Calculated properties

1. Ga2AlN3 (space group Cmc2_1, orthorhombic): DFT (r2SCAN) conventional cell volume 265.0 Å³, number of formula units Z 4
2. YBeB (space group P-6m2, hexagonal): DFT (r2SCAN) conventional cell volume 42.66 Å³, number of atoms in the cell 3